Computed values

| crystal | space group | theory | formation energy [eV per atom] |
|---|---|---|---|
| La3Mg2Ag | Cmmm | r2SCAN | -0.16 |